HgThMoSe6 (P1) by r²SCAN+rVV10 => E_f -0.9 eV atom⁻¹
SrGaTaO5 (C2/c) by WC (remark: doubtful: it includes the strain energy of another functional's geometry) => E_f -2.7 eV atom⁻¹
hexagonal GaPdHf (P-62m, no. 189) by r²SCAN+SOC => E_f -0.7 eV atom⁻¹
orthorhombic Al3AuSc2 (Pmm2, no. 25) by GAM => E_f -0.4 eV atom⁻¹
Co2B (I4/mcm) by PBEsol => E_f -0.3 eV atom⁻¹
Ba3Lu4O9 (R32) by r²SCAN+D3(BJ) => E_f -3.5 eV atom⁻¹
CaLiAuAl (Cmc21) by rev-vdW-DF2 (remark: doubtful: it includes the strain energy of another functional's geometry) => E_f -0.5 eV atom⁻¹
monoclinic UMn2K3Se6 (C2/m, no. 12) by r²SCAN+rVV10 => E_f -1.3 eV atom⁻¹
Ca0.5Sr0.5MoO4 (I41/a, no. 88), randomly substituted solid solution by r2SCAN => E_f -2.8 eV atom⁻¹
Sr3CaLi2 (P4/mmm) by BEEF-vdW => E_f 0.0 eV atom⁻¹
hexagonal LuSeF (P63/mmc, no. 194) by AM05 => E_f -2.7 eV atom⁻¹
orthorhombic ZrLuYP3 (Cmcm, no. 63) by PBEsol (remark: doubtful: it relaxed to a cell whose proportions differ from the given one's by over 8%) => E_f -1.6 eV atom⁻¹
tetragonal Ga3CuAs2Se2 (P-4m2, no. 115) by r²SCANh => E_f -0.5 eV atom⁻¹
hexagonal Bi2PdZr6 (P-62m, no. 189) by r2SCAN => E_f -0.5 eV atom⁻¹
orthorhombic VOBr3 (Aem2, no. 39) by r²SCAN+D3(BJ) => E_f -1.4 eV atom⁻¹
Ca3Al2Ge3 (Cmcm) by r2SCAN => E_f -0.6 eV atom⁻¹
orthorhombic Sc2SiAs (Cmcm, no. 63) by r2SCAN => E_f -1.2 eV atom⁻¹
rhombohedral Ce3TlK3S8 (R-3m, no. 166) by r²SCAN+rVV10 => E_f -1.7 eV atom⁻¹
Ba2CuAuN (P4/mmm) by r²SCAN+rVV10 => E_f -0.5 eV atom⁻¹
Sc4Nb2N3S3 (C2/c) by r2SCAN => E_f -1.8 eV atom⁻¹
tetragonal Cd2Au2La (I4/mmm, no. 139) by HSE06 => E_f -0.6 eV atom⁻¹
CsCl-type NpAs (Pm-3m, no. 221) by r2SCAN => E_f -1.0 eV atom⁻¹
rhombohedral Zn4MgS4Te (R3m, no. 160) by PET-MAD-S 1.6+D3(BJ) (machine-learned potential) => E_f -1.0 eV atom⁻¹
trigonal BeMg5S3Se3 (P3m1, no. 156) by PBEsol => E_f -1.2 eV atom⁻¹